DFT results

According to r2SCAN+D4, PNH3Br3 in C2/m, no. 12 has a crystal density of 2.94 g/cm3.